Task: estimate the r2SCAN + spin-orbit coupling result for CB electrons in Ge2SSe in P21/m (remark: The undoped crystal's own electrons and holes change the coefficient by 10 μV/K or more up to 10¹⁸ per cm³ at 900 K, and the second set's often at heavier doping and lower temperature too. Those values hang on the gap, and on giving electrons and holes the same relaxation time. r2SCAN usually makes a gap too narrow. HSE06 gives these bands a gap of 1.52 eV).
Answer: Seebeck coefficient S at T = 300 K and doping concentration 1e+18 cm⁻³ -574 μV/K, Seebeck coefficient S at T = 300 K and doping concentration 1e+19 cm⁻³ -379 μV/K, Seebeck coefficient S at T = 300 K and doping concentration 1e+20 cm⁻³ -199 μV/K and Seebeck coefficient S at T = 300 K and doping concentration 1e+21 cm⁻³ -51 μV/K

Q: What does r2SCAN+rVV10 give for hexagonal La(0001) on a Sb(0001) substrate?
A: The interfacial work of separation is 1.36 J m-2, the shortest interatomic distance across the interface is 3.05 Å and the junction contact potential is -0.85 eV.

Q: What does r2SCAN and r2SCAN+rVV10 give for S3Se3Zr2 in Pm?
A: The maximum polar LO phonon wavenumber is 530 cm-1.

Task: estimate the mBEEF result for Ta3Nb2 in I4/mmm.
Answer: ΔHf 0.0 eV atom⁻¹